Calculated properties

r2SCAN predicts that Zn₂NF (I-42d) (remark: signs depend on the cell's orientation) has an ions' part of the Pockels coefficient (r41) of 3.82 pm/V and an ions' part of the Pockels coefficient (r63) of 3.69 pm/V.

r2SCAN+U gives the (010) surface plane of manganese hafnium tungsten oxide Mn₂HfWO₈ (Cmmm) (2 O termination above Mn₂HfWO₄) an outer atoms move out from slab middle (O) of -0.03 Å.